Calculated properties

compound; symmetry; theory; result
V6WMo; Amm2; DFT (PBEsol); "conventional cell volume 216.9 Å³; number of formula units Z 2; volume per atom 13.55 Å³"
PbSn3S4; R-3m; MACE-MPA-0 (machine-learned potential); cell volume (hexagonal axes, Z = 3) 615.3 Å³